## orthorhombic Co2Pt2Cu (space group No. 44), (110) surface, 4.3 Å film
HISS results
calculated energy gap: 0.00 eV

## ScO2 (space group P-1)
mTASK results
calculated energy gap: 0.00 eV

## orthorhombic thorium tritelluride (space group No. 63)
r2SCAN+rVV10 results
calculated energy gap: 0.37 eV

## tetragonal Cs2TcBr4I2 (space group No. 139)
r²SCAN results
calculated energy gap: 0.00 eV

## tetragonal K3InI4 (space group No. 139), +2% uniaxial strain along [100]
GGA-PBEsol results
calculated energy gap: 2.09 eV

## trigonal Ca2Bi2Se5 (space group No. 164)
QSGW results
calculated energy gap: 1.74 eV

## cubic SrMo4O12 (space group No. 229)
HSE results
calculated energy gap: 0.00 eV

## NiMnTe2 (space group P21/c)
HSE results
calculated energy gap: 0.00 eV